{"compound": "MgCdGeSe4", "space_group": "I-4, no. 82", "method": "DFT (r2SCAN)", "remark": "without LO-TO splitting", "highest Γ-point phonon frequency [cm^-1]": 296}